DFT results

| Compound | Symmetry | Method | Result |
|---|---|---|---|
| Al<sub>3</sub>Ta<sub>5</sub>B | P6<sub>3</sub>/mcm, no. 193 | r2SCAN meta-GGA | volume of the conventional unit cell (18 atoms) 280.6 Å³ |
| Pt<sub>2</sub>NbTaLa | I-4m2, no. 119 | HSE06 hybrid DFT | volume of the conventional unit cell 214.0 Å³; number of formula units Z 2; volume per atom 21.40 Å³ |